Computed values

At the G₀W₀@HSE06 with spin-orbit coupling level, Ge3PbSe3Te in Pm-3m (start: HSE06) shows an energy margin of the topological classification (G0W0) of 0.07 eV, an E_inv (G0W0, negative for inverted bands) of -0.55 eV and a lasting inversion energy from one-shot GW of -0.07 eV.